{"formula": "V2ReCuAs2", "sg": "Imma", "xc": "DFT-r2SCAN", "mean distance from Re to its 9 nearest neighbours [Å]": 2.625}